Calculated properties

formula; symmetry; theory; magnetization M [μB per atom]
CuNpF6; P-1; r²SCAN+U; 0.2
BaHf5Sn3; Cmcm; r²SCAN; 0.0